Crystal	Symmetry	Case	Theory	Remark	Lattice thermal conductivity within one 100 nm grain (a) [W/(m K)]	Lattice thermal conductivity within one 100 nm grain (b) [W/(m K)]	Lattice thermal conductivity within one 100 nm grain (c) [W/(m K)]
monoclinic BaSn₂O₃	C2	at a temperature of 300 K	DFT-r2SCAN	-	1.2	0.87	0.85
triclinic As₂OS₂	P1	at a temperature of 300 K	r2SCAN+rVV10	-	1.5	0.89	1.6
La2Hf2O5Se2	I4/mmm	at 600 K	DFT-r2SCAN	-	3.9	3.9	1.1
monoclinic Hf₃O₃N₂	Cm	at a temperature of 600 K	DFT-r2SCAN	-	3.1	5.0	4.9
Sr2MnSbO6	I4/m	at 600 K	r2SCAN+U	-	2.1	2.1	2.0
delafossite AgCrO2	R-3m	at 600 K	r2SCAN+U	-	19	19	11
orthorhombic Ga₂Te₅	Cmc2₁	at a temperature of 300 K	r2SCAN+rVV10	-	4.3	0.89	0.42
ScAsO4	Cmcm	at 300 K	DFT-r2SCAN	-	8.6	5.1	8.2
trigonal Ba₃Nb₂VO₉	P-3m1	at a temperature of 600 K	r2SCAN+U	-	2.9	2.9	2.7
orthorhombic RbBa₂BiO₅	Immm	at a temperature of 300 K	DFT-r2SCAN	-	2.0	1.3	1.2
orthorhombic Sr₄Mn₃O₁₀	Cmce	at a temperature of 300 K	r2SCAN+U	-	2.3	1.2	1.8
MgIn2Te4	I-4	at 600 K	r2SCAN+rVV10	-	0.90	0.90	1.1
orthorhombic AgSb₅O₁₃	Cmcm	at a temperature of 600 K	DFT-r2SCAN	-	2.3	1.8	1.3
rhombohedral Sr₆Cr₉O₂S₂₂	R-3	at a temperature of 300 K	DFT-r2SCAN	metallic, and in good metals electrons carry most of the heat; the lattice part leaves out scattering by electrons, so may be too high	1.0	1.0	0.63
orthorhombic BaLaCuTe₃	Pnma	at a temperature of 300 K	r2SCAN+rVV10	-	0.82	1.5	0.56
trigonal KGaPH	P3m1	at a temperature of 300 K	DFT-r2SCAN	-	4.2	4.2	2.5
monoclinic BiIn₂GaS₆	P2₁/m	at a temperature of 300 K	r2SCAN+rVV10	-	0.74	3.0	0.79
trigonal PdSnF₆	P-31c	at a temperature of 300 K	DFT-r2SCAN	-	2.5	2.5	4.3
tetragonal CaHf(AsO₄)₂	I-4m2	at a temperature of 300 K	DFT-r2SCAN	-	4.6	4.6	5.8
tetragonal EuHCl	P4/nmm	at a temperature of 600 K	DFT-r2SCAN	-	1.6	1.6	0.86
triclinic CaNiP₂O₇	P-1	at a temperature of 300 K	r2SCAN+U	-	2.3	3.2	2.6
AgInSnTe4	I-4	at 300 K	r2SCAN+rVV10	-	1.4	1.4	1.2
monoclinic Sr₂PtSbO₆	C2/m	at a temperature of 300 K	DFT-r2SCAN	-	2.6	4.0	4.3
tetragonal Sr₂GdCu₂RuO₈	P4/mbm	at a temperature of 300 K	DFT-r2SCAN	metallic, and in good metals electrons carry most of the heat; the lattice part leaves out scattering by electrons, so may be too high	3.6	3.6	1.7